Simulation summary

Mg6ZnIn3 (space group P2_1/m, #11) / r2SCAN meta-GGA / electronic DOS at the Fermi energy: 0.37 per eV per atom
Hf2NiSi (space group P2_1/m, #11) / r2SCAN meta-GGA / electronic DOS at the Fermi energy: 0.62 per eV per atom
La6As5Se (space group C2/m, #12) / r2SCAN+rVV10 / electronic DOS at the Fermi energy: 0.21 per eV per atom
Hf2Al3C4 (space group P6_3/mmc, #194) / r2SCAN meta-GGA / electronic DOS at the Fermi energy: 0.093 per eV per atom
Zr4Pt2O (space group I4/mmm, #139) / r2SCAN meta-GGA / electronic DOS at the Fermi energy: 0.37 per eV per atom
LuFe4Ge2 (space group P4_2/mnm, #136) / r2SCAN meta-GGA / electronic DOS at the Fermi energy: 0.50 per eV per atom
Ti4NbGa3 (space group I4/mcm, #140) / r2SCAN meta-GGA / electronic DOS at the Fermi energy: 0.67 per eV per atom
Co2Ni2Pt5 (space group C2/m, #12) / r2SCAN meta-GGA / electronic DOS at the Fermi energy: 0.80 per eV per atom
LaNiSn3 (space group Cmmm) / r2SCAN meta-GGA / electronic DOS at the Fermi energy: 0.31 per eV per atom
Fe2Rh3Pd3 (space group Pmmm, #47) / r2SCAN meta-GGA / electronic DOS at the Fermi energy: 0.77 per eV per atom
YSc2Zr (space group C2/m) / r2SCAN meta-GGA / electronic DOS at the Fermi energy: 1.06 per eV per atom
La4RhSn8 (space group Pmm2) / r2SCAN meta-GGA / electronic DOS at the Fermi energy: 0.51 per eV per atom
SrAu10Al2 (space group Fmmm, #69) / r2SCAN meta-GGA / electronic DOS at the Fermi energy: 0.26 per eV per atom
Mg2Zn3Ga2 (space group C2/m, #12) / r2SCAN meta-GGA / electronic DOS at the Fermi energy: 0.25 per eV per atom
YFe2B2 (space group I4/mmm) / r2SCAN meta-GGA / electronic DOS at the Fermi energy: 0.33 per eV per atom
LaY2Al2 (space group P4/mbm, #127) / r2SCAN meta-GGA / electronic DOS at the Fermi energy: 0.85 per eV per atom
CaLa2Ga6 (space group P6/mmm) / r2SCAN meta-GGA / electronic DOS at the Fermi energy: 0.46 per eV per atom
Pd3CrO6 (space group Cmmm, #65) / r2SCAN meta-GGA / electronic DOS at the Fermi energy: 0.076 per eV per atom
MgNiPdZn (space group F-43m, #216) / r2SCAN meta-GGA / electronic DOS at the Fermi energy: 0.45 per eV per atom
SrYFe2O6 (space group Pmn2_1, #31) / r2SCAN+U / electronic DOS at the Fermi energy: 0.21 per eV per atom
K3Ce3TiS8 (space group R-3m, #166) / r2SCAN+rVV10 / electronic DOS at the Fermi energy: 0.53 per eV per atom
La12Co5Ge (space group Immm, #71) / r2SCAN meta-GGA / electronic DOS at the Fermi energy: 0.66 per eV per atom
Mg4NiCu (space group P4/mcc, #124) / r2SCAN meta-GGA / electronic DOS at the Fermi energy: 0.41 per eV per atom
Er2NiAs2 (space group P6_3/mmc, #194) / r2SCAN meta-GGA / electronic DOS at the Fermi energy: 0.22 per eV per atom
Ca12Pd6Bi (space group Im-3) / r2SCAN meta-GGA / electronic DOS at the Fermi energy: 0.51 per eV per atom
ScAu4ZnAl2 (space group R-3m, #166) / r2SCAN meta-GGA / electronic DOS at the Fermi energy: 0.38 per eV per atom
Ti2Pd3Au3 (space group R32, #155) / r2SCAN meta-GGA / electronic DOS at the Fermi energy: 0.41 per eV per atom
RuPt3 (space group P4/mmm, #123) / r2SCAN meta-GGA / electronic DOS at the Fermi energy: 1.19 per eV per atom
Ca6IrAu (space group P-31c) / r2SCAN meta-GGA / electronic DOS at the Fermi energy: 0.64 per eV per atom
Nb4GaB (space group P4/mcc, #124) / r2SCAN meta-GGA / electronic DOS at the Fermi energy: 0.63 per eV per atom
Mg5RhAu2 (space group Pbam, #55) / r2SCAN meta-GGA / electronic DOS at the Fermi energy: 0.28 per eV per atom
Ca5Rh2Ag (space group I4/mcm, #140) / r2SCAN meta-GGA / electronic DOS at the Fermi energy: 0.48 per eV per atom